First-principles data

## AgInTeSe (Cc, No. 9)
r2SCAN + spin-orbit coupling results
remark: The undoped crystal's own electrons and holes change the coefficient by 10 μV/K or more up to 10¹⁸ per cm³ at 600 K and up to 10¹⁹ at 900 K, and the second set's often at heavier doping and lower temperature too. Those values, of which some even have their sign reversed, hang on the gap, and on giving electrons and holes the same relaxation time. r2SCAN usually makes a gap too narrow. HSE06 gives these bands a gap of 0.81 eV
undoped conductivity over relaxation time (best conducting, 300 K): 0.00063 ×10¹⁸ per Ω m s
undoped conductivity over relaxation time (best conducting, 600 K): 0.075 ×10¹⁸ per Ω m s
undoped conductivity over relaxation time (best conducting, 900 K): 0.46 ×10¹⁸ per Ω m s
undoped conductivity over relaxation time (second, 300 K): 0.00048 ×10¹⁸ per Ω m s
undoped conductivity over relaxation time (second, 600 K): 0.062 ×10¹⁸ per Ω m s
undoped conductivity over relaxation time (second, 900 K): 0.40 ×10¹⁸ per Ω m s

## Cu2BeGeTe4 (I-4)
r2SCAN + spin-orbit coupling results
remark: The undoped crystal's own electrons and holes change the coefficient by 10 μV/K or more up to 10¹⁹ per cm³ at 300 K, up to 10²⁰ at 600 K and up to 10²⁰ at 900 K, and the second set's often at heavier doping and lower temperature too. Those values, of which some even have their sign reversed, hang on the gap, and on giving electrons and holes the same relaxation time. r2SCAN usually makes a gap too narrow. HSE06 gives these bands a gap of 0.52 eV
undoped conductivity over relaxation time (300 K): 0.61 ×10¹⁸ per Ω m s
undoped conductivity over relaxation time (600 K): 2.4 ×10¹⁸ per Ω m s
undoped conductivity over relaxation time (900 K): 5.0 ×10¹⁸ per Ω m s

## Hg3CdSe4 (Pmn21)
r2SCAN + spin-orbit coupling results
remark: The undoped crystal's own electrons and holes change the coefficient by 10 μV/K or more up to 10¹⁹ per cm³ at 300 K, up to 10²⁰ at 600 K and up to 10²⁰ at 900 K, and the second set's often at heavier doping and lower temperature too. Those values, of which some even have their sign reversed, hang on the gap, and on giving electrons and holes the same relaxation time. r2SCAN can close a real gap. HSE06 gives these bands a gap of 0.21 eV
undoped conductivity over relaxation time (300 K): 0.62 ×10¹⁸ per Ω m s
undoped conductivity over relaxation time (600 K): 1.6 ×10¹⁸ per Ω m s
undoped conductivity over relaxation time (900 K): 2.9 ×10¹⁸ per Ω m s

## OsPS (P21/c, No. 14)
HSE06 + spin-orbit coupling results
undoped conductivity over relaxation time (best conducting, 900 K): 0.0012 ×10¹⁸ per Ω m s
undoped conductivity over relaxation time (second, 900 K): 0.00081 ×10¹⁸ per Ω m s
undoped conductivity over relaxation time (third, 900 K): 0.00043 ×10¹⁸ per Ω m s

## Ca2AgSi3 (Fmmm, No. 69)
HSE06 + spin-orbit coupling results
undoped conductivity over relaxation time (a, 300 K): 130 ×10¹⁸ per Ω m s
undoped conductivity over relaxation time (a, 600 K): 130 ×10¹⁸ per Ω m s
undoped conductivity over relaxation time (a, 900 K): 130 ×10¹⁸ per Ω m s
undoped conductivity over relaxation time (b, 300 K): 64 ×10¹⁸ per Ω m s
undoped conductivity over relaxation time (b, 600 K): 64 ×10¹⁸ per Ω m s
undoped conductivity over relaxation time (b, 900 K): 64 ×10¹⁸ per Ω m s

## Ag3SiF7 (Cm)
r2SCAN + spin-orbit coupling results
remark: The undoped crystal's own electrons and holes change the coefficient by 10 μV/K or more up to 10¹⁸ per cm³ at 900 K, and the second set's often at heavier doping and lower temperature too. Those values hang on the gap, and on giving electrons and holes the same relaxation time. r2SCAN usually makes a gap too narrow. HSE06 gives these bands a gap of 2.96 eV; The holes are so heavy that they may hop rather than move in bands, which the calculation assumes
undoped conductivity over relaxation time (best conducting, 900 K): 0.00071 ×10¹⁸ per Ω m s
undoped conductivity over relaxation time (second, 900 K): 0.00070 ×10¹⁸ per Ω m s
undoped conductivity over relaxation time (third, 900 K): 0.00064 ×10¹⁸ per Ω m s

## Cu3AsSeS3 (Cm, No. 8)
HSE06 + spin-orbit coupling results
undoped conductivity over relaxation time (third, 300 K): 0.00062 ×10¹⁸ per Ω m s
undoped conductivity over relaxation time (third, 600 K): 0.092 ×10¹⁸ per Ω m s
undoped conductivity over relaxation time (third, 900 K): 0.64 ×10¹⁸ per Ω m s

## cementite-type Pd3Si
r2SCAN + spin-orbit coupling results
remark: The undoped crystal's own electrons and holes change the coefficient by 10 μV/K or more up to 10²¹ per cm³ at 300 K, up to 10²¹ at 600 K and up to 10²¹ at 900 K, and the second set's often at heavier doping and lower temperature too. Those values, of which some even have their sign reversed, hang on the overlap, and on giving electrons and holes the same relaxation time
undoped conductivity over relaxation time (a, 300 K): 120 ×10¹⁸ per Ω m s
undoped conductivity over relaxation time (a, 600 K): 120 ×10¹⁸ per Ω m s
undoped conductivity over relaxation time (a, 900 K): 130 ×10¹⁸ per Ω m s
undoped conductivity over relaxation time (b, 300 K): 180 ×10¹⁸ per Ω m s
undoped conductivity over relaxation time (b, 600 K): 180 ×10¹⁸ per Ω m s
undoped conductivity over relaxation time (b, 900 K): 190 ×10¹⁸ per Ω m s